When holes in the valence band of SeS₂ in No. 5 is calculated with HSE06 + spin-orbit coupling, the (S²σ/τ)_max at T = 300 K is 11 ×10¹⁰ W/(m K² s), the (S²σ/τ)_max at T = 600 K is 30 ×10¹⁰ W/(m K² s) and the (S²σ/τ)_max at T = 900 K is 50 ×10¹⁰ W/(m K² s).